Computed values

- Ta$_{6}$Nb$_{5}$Pt (Immm, orthorhombic): r²SCAN free-carrier plasma frequency 5.47 eV, √⟨v_F²⟩ 4.76 ×10⁵ m/s, product of electrical resistivity ρ and carrier mean free path λ 8.43 ×10⁻¹⁶ Ω m², lowest Drude plasma frequency 4.83 eV, maximum plasma frequency 6.57 eV, electrical resistivity times electron mean free path (ρ·λ) for transport along the best axis 6.34 ×10⁻¹⁶ Ω m²
- LaPt$_{2}$O$_{4}$ (I4$_{1}$/a, tetragonal): r²SCAN free-carrier plasma frequency 2.76 eV, √⟨v_F²⟩ 2.29 ×10⁵ m/s, product of electrical resistivity ρ and carrier mean free path λ 23.8 ×10⁻¹⁶ Ω m², lowest Drude plasma frequency 0.63 eV, maximum plasma frequency 3.35 eV, electrical resistivity times electron mean free path (ρ·λ) for transport along the best axis 17.0 ×10⁻¹⁶ Ω m²
- Sr$_{2}$Pd$_{6}$AuGe (C2/m, monoclinic): r²SCAN free-carrier plasma frequency 3.67 eV, √⟨v_F²⟩ 5.60 ×10⁵ m/s, product of electrical resistivity ρ and carrier mean free path λ 21.2 ×10⁻¹⁶ Ω m², lowest Drude plasma frequency 3.17 eV, maximum plasma frequency 4.25 eV, electrical resistivity times electron mean free path (ρ·λ) for transport along the best axis 16.0 ×10⁻¹⁶ Ω m²
- MnAu$_{6}$In (P4/mmm, tetragonal): r²SCAN free-carrier plasma frequency 5.87 eV, √⟨v_F²⟩ 8.25 ×10⁵ m/s, product of electrical resistivity ρ and carrier mean free path λ 12.4 ×10⁻¹⁶ Ω m², lowest Drude plasma frequency 5.62 eV, maximum plasma frequency 5.99 eV, electrical resistivity times electron mean free path (ρ·λ) for transport along the best axis 12.1 ×10⁻¹⁶ Ω m²
- La$_{2}$Co (C2/m, monoclinic): r²SCAN free-carrier plasma frequency 2.75 eV, √⟨v_F²⟩ 3.61 ×10⁵ m/s, product of electrical resistivity ρ and carrier mean free path λ 25.1 ×10⁻¹⁶ Ω m², lowest Drude plasma frequency 1.78 eV, maximum plasma frequency 3.42 eV, electrical resistivity times electron mean free path (ρ·λ) for transport along the best axis 17.8 ×10⁻¹⁶ Ω m²
- ordered Pd$_{2}$Sb$_{0.5}$As$_{0.5}$ (Cmc2$_{1}$, orthorhombic): r²SCAN free-carrier plasma frequency 2.93 eV, √⟨v_F²⟩ 4.54 ×10⁵ m/s, product of electrical resistivity ρ and carrier mean free path λ 27.3 ×10⁻¹⁶ Ω m², lowest Drude plasma frequency 2.85 eV, maximum plasma frequency 3.04 eV, electrical resistivity times electron mean free path (ρ·λ) for transport along the best axis 26.7 ×10⁻¹⁶ Ω m²
- Ca7Al3N2 (Cmmm): r²SCAN free-carrier plasma frequency 3.05 eV, √⟨v_F²⟩ 4.38 ×10⁵ m/s, product of electrical resistivity ρ and carrier mean free path λ 24.1 ×10⁻¹⁶ Ω m², lowest Drude plasma frequency 2.43 eV, maximum plasma frequency 3.37 eV, electrical resistivity times electron mean free path (ρ·λ) for transport along the best axis 19.8 ×10⁻¹⁶ Ω m²
- W$_{3}$CrP$_{8}$ (Cm, monoclinic): r²SCAN free-carrier plasma frequency 1.34 eV, √⟨v_F²⟩ 2.45 ×10⁵ m/s, product of electrical resistivity ρ and carrier mean free path λ 73.1 ×10⁻¹⁶ Ω m², lowest Drude plasma frequency 1.11 eV, maximum plasma frequency 1.66 eV, electrical resistivity times electron mean free path (ρ·λ) for transport along the best axis 50.9 ×10⁻¹⁶ Ω m²
- VCr$_{2}$PtN (P4/mmm, tetragonal): r²SCAN free-carrier plasma frequency 4.15 eV, √⟨v_F²⟩ 3.83 ×10⁵ m/s, product of electrical resistivity ρ and carrier mean free path λ 12.1 ×10⁻¹⁶ Ω m², lowest Drude plasma frequency 4.13 eV, maximum plasma frequency 4.16 eV, electrical resistivity times electron mean free path (ρ·λ) for transport along the best axis 10.5 ×10⁻¹⁶ Ω m²
- NaMo6Se8 (R-3): r²SCAN free-carrier plasma frequency 1.35 eV, √⟨v_F²⟩ 1.56 ×10⁵ m/s, product of electrical resistivity ρ and carrier mean free path λ 48.5 ×10⁻¹⁶ Ω m², lowest Drude plasma frequency 1.08 eV, maximum plasma frequency 1.46 eV, electrical resistivity times electron mean free path (ρ·λ) for transport along the best axis 41.6 ×10⁻¹⁶ Ω m²
- C15 HoPt$_{2}$: r²SCAN free-carrier plasma frequency 3.93 eV, √⟨v_F²⟩ 4.88 ×10⁵ m/s, product of electrical resistivity ρ and carrier mean free path λ 16.4 ×10⁻¹⁶ Ω m²
- CaNi$_{6}$B$_{4}$ (P$\bar{3}$m1, trigonal): r²SCAN free-carrier plasma frequency 3.26 eV, √⟨v_F²⟩ 3.07 ×10⁵ m/s, product of electrical resistivity ρ and carrier mean free path λ 14.8 ×10⁻¹⁶ Ω m², lowest Drude plasma frequency 3.00 eV, maximum plasma frequency 3.38 eV, electrical resistivity times electron mean free path (ρ·λ) for transport along the best axis 13.9 ×10⁻¹⁶ Ω m²